First-principles data

Li<sub>2</sub>PdH<sub>2</sub> in I4/mmm, #139 by DFT (r2SCAN) -> shear modulus G 32.8 GPa, E-modulus 80.1 GPa, negative ratio of transverse to axial strain 0.22, density ρ 4.15 g/cm3, K 47.3 GPa, universal anisotropy factor A<sub>U</sub> 0.26
Ba<sub>7</sub>Sb<sub>3</sub>O<sub>2</sub> in I4/mmm, #139 by r2SCAN+rVV10 -> EFG V<sub>zz</sub> (O) 2.54 ×10²¹ V/m², electric field gradient asymmetry η at the oxygen nucleus 0.00, unsigned quadrupole coupling constant (QCC) of O 1.57 MHz, max. NQR freq. (O) 0.472 MHz
Al<sub>2</sub>Si<sub>2</sub>O<sub>7</sub> in P-1, #2, temperature: 300 by DFT (r2SCAN) -> LTC in the direction of easiest heat flow at room temperature from the phonon Boltzmann equation at the r2SCAN level 27.62 W/mK, directionally averaged lattice thermal conductivity κ<sub>l</sub> at room temperature for a monoisotopic composition (Peierls–Boltzmann equation, r2SCAN) 25.18 W/mK, relative weight of four-phonon processes in the scattering of heat-conducting phonons at room temperature (r2SCAN Boltzmann transport) 7.6 %, mean free path above which phonons carry half of the heat at room temperature (Boltzmann transport, r²SCAN) 120.2 nm, r2SCAN-BTE κ<sub>l</sub> ∥ a at room temperature 26.48 W/mK, κ<sub>L</sub> along b at room temperature (r2SCAN, phonon BTE) 22.25 W/mK
V<sub>2</sub>Ni<sub>5</sub>Pt<sub>5</sub> in C2/m, #12 by DFT (r2SCAN) -> volume 12.9 Å3/atom
SrIr<sub>2</sub>O<sub>6</sub> in P-31m, #162 by r2SCAN+DMFT at 600 K with no U on the anions (remark: as a metal, which may be false) -> ratio of DMFT to DFT optical spectral weight up to 0.5 eV 104 %, DMFT-calculated visible light transmission (VLT) through a 10 nm layer 87 %, DMFT solar absorptance of a flat metal surface 71 %, optical absorption coefficient α at λ = 633 nm (DMFT) 5.2 per μm, 633 nm optical reflectivity within DMFT 7 %, paramagnetic gap from the DMFT optics calculation 0.0 eV
MgHfZn<sub>17</sub> in R3m, #160 by DFT (r2SCAN) -> average interband dielectric loss factor ε″ over the 800–2500 nm band 68
EuCd<sub>2</sub>Sb<sub>2</sub> in P-3m1, #164, (0001)-oriented surface, 14.9 Å film by DFT (r2SCAN) (remark: doubtful) -> density of states within about 0.2 eV of the Fermi energy 0.268 states/eV per atom
Li2WF6 in P-31m by r2SCAN+U (on a learned potential's structures, which DFT didn't relax again where its forces were small, with any size correction from that potential's own relaxations) (remark: here with no correction for the supercell's size) -> V_F hopping barrier E<sub>mig</sub> for the easiest percolating pathway 0.367 eV
BaY<sub>2</sub>MgO<sub>5</sub> in Immm, #71, at 300 K by DFT (r2SCAN) -> frequency ω at which the normalized cumulative κ<sub>L</sub> reaches 50% 85 cm-1, frequency ω at which the normalized cumulative κ<sub>L</sub> reaches 90% 417 cm-1
Zr<sub>2</sub>B<sub>3</sub> in Cmcm, #63, -1% uniaxial strain along [001] by hybrid DFT (HSE06) -> volume 11.4 Å3/atom
amorphous SiN (atomic ratio Si:N = 42.9:57.1), Na interstitial, mean over sites by hybrid DFT (HSE06) (remark: this method failed its lab check in oxides; a learned potential made the glass; the carrier often lies away from the defect) -> ε(+/0) − E<sub>v</sub> 2.84 eV, E<sub>c</sub> − ε(+/0) 1.37 eV
ordered Mg<sub>0.5</sub>Zn<sub>0.5</sub>Se in Pmn2<sub>1</sub>, #31 by r2SCAN+rVV10 -> density ρ 4.25 g/cm3, energy relative to competing phases 25 meV per atom, E<sub>coh</sub> 3.35 eV atom⁻¹